First-principles data

formula	symmetry	functional	result
LiCa2Pd3	R-3m	DFT (PBEsol)	unit cell volume (hexagonal axes) 326.7 Å³; number of formula units Z 3
Cd3Se2Te	Cmc21, #36	PET-OMAD-S (machine-learned potential)	unit cell volume 721.6 Å³; number of formula units Z 4; volume per atom 30.07 Å³
Zr3In	Pm-3m	r2SCAN meta-GGA	unit cell volume (4 atoms) 89.08 Å³
ZrCe2CaO6	R-3, #148	HISS	cell volume (hexagonal axes) 443.8 Å³; number of atoms in the cell 30
Al4Ni3Ru	P4/mmm, #123	HISS	volume of the conventional unit cell (8 atoms) 96.20 Å³
Er5Ni3Al3Ge4	Pmmn	r2SCAN meta-GGA	unit cell volume (Z = 2) 538.8 Å³
AlGaNAs	Pmm2, #25	DFT (PBE)	volume of the unit cell 66.32 Å³; number of atoms in the cell 4
AuAgS	C2/m, #12	r2SCAN+rVV10	cell volume 955.7 Å³; number of atoms in the cell 48; volume per atom 19.91 Å³
MgAg7	P-6m2, #187	DFT (PBEsol)	cell volume V (8 atoms) 134.3 Å³; volume per atom 16.79 Å³
Mo2NiAl3	R-3m	HSE06 hybrid DFT	unit-cell volume (hexagonal axes) 245.4 Å³; number of formula units Z 3
TiWNbC3	Amm2, #38	LAK	volume of the unit cell (12 atoms) 134.3 Å³
Cu2AgMoTi	I4mm, #107	rev-vdW-DF2	cell volume V 146.2 Å³; number of atoms in the cell 10
AlIn3As2Sb2	Cmm2, #35	r2SCAN meta-GGA	conventional cell volume 482.9 Å³; number of formula units Z 2
GaZnAg2Y4	R-3m, #166	HSE06 hybrid DFT	unit cell volume (hexagonal axes, Z = 3) 570.4 Å³
ZnBaGe	P4/nmm, #129	r2SCAN meta-GGA	unit cell volume 158.9 Å³; number of atoms in the cell 6; volume per atom 26.48 Å³
SnTlF3	P4/nmm, #129	r2SCAN+rVV10	unit cell volume 186.5 Å³; number of atoms in the cell 10; volume per atom 18.65 Å³
BiLiNF	R3m, #160	PBE+D3(BJ)	cell volume (hexagonal axes) 173.1 Å³; number of formula units Z 3; volume per atom 14.42 Å³
Li2MgGeSe4	I-42m, #121	PET-MAD-S 1.6 (machine-learned potential)	volume of the conventional unit cell 385.0 Å³; number of atoms in the cell 16
AuMg2Ag3Ge2Te8	P-4, #81	r2SCAN+rVV10	unit cell volume 499.7 Å³; number of atoms in the cell 16
At2Br	C2, #5	rVV10	unit cell volume (Z = 4) 503.2 Å³
In2Ga3N4Sb	Cm, #8	DFT (PBEsol)	unit cell volume (20 atoms) 310.5 Å³
AuAgCu4Y6	I4/mmm, #139	r2SCAN meta-GGA	conventional cell volume (24 atoms) 519.6 Å³
Al4PAs2Sb	R3m, #160	DFT-LDA	cell volume (hexagonal axes) 560.2 Å³; number of formula units Z 3
Mn4Li3O8	P2, #3	r2SCAN+U	volume of the unit cell (Z = 2) 282.0 Å³
tetragonal GeS2	I-42d, #122	PET-OMat-S (machine-learned potential)	unit cell volume (Z = 4) 306.9 Å³
K2RbOI	P4/mmm, #123	r2SCAN+rVV10	unit cell volume (5 atoms) 153.1 Å³
GaZnPdRh	P4mm, #99	r2SCAN meta-GGA	volume of the conventional unit cell 55.00 Å³; number of atoms in the cell 4
SnCuMg	F-43m, #216	DFT (PBEsol)	unit-cell volume 232.9 Å³; number of atoms in the cell 12
Hg4S3Te	I-42m, #121	DFT (PBEsol)	conventional cell volume (32 atoms) 882.4 Å³; volume per atom 27.57 Å³
Ga2SnO4	Ama2, #40	DFT (PBE)	volume of the conventional unit cell (Z = 4) 441.0 Å³
Nb4TaSe4	I4/m, #87	PET-MAD-S 1.6 (machine-learned potential)	cell volume V (18 atoms) 340.8 Å³
CdCa3S4	Pm-3m, #221	r2SCAN+rVV10	volume of the unit cell (Z = 1) 177.2 Å³